Calculated properties

We ran HSE06+D3 on perovskite OsNaO3 (remark: in its own antiferromagnetic order) and found that its net moment is 0.00 μB/atom. We ran r2SCAN+rVV10 on AuCuKBr6 in P1 and found that its net moment is 0.00 μB/atom. We ran r²SCAN on Ti15Lu16TeO56 in R-3m and found that its net moment is 0.00 μB/atom. We ran optB86b-vdW on ZrCu4Te4 in I-42m and found that its net moment is 0.00 μB/atom. When CrSbS3 in Pnma is calculated with r2SCAN+rVV10, the net moment is 0.60 μB/atom. We ran PBE0 on B2 CdO and found that its net moment is 0.00 μB/atom. When MnHg4Se5 in I-4 is calculated with r2SCAN+rVV10, the net moment is 0.00 μB/atom. When Mg9Sc2Y in R-3m is calculated with r²SCAN, the net moment is 0.10 μB/atom.